First-principles data

Formula & Space group & Case & Theory & RPBE adsorption energy of H [eV] \\
\hline
LiCo2S4 & Fd-3m & (100) surface & RPBE & -0.47 \\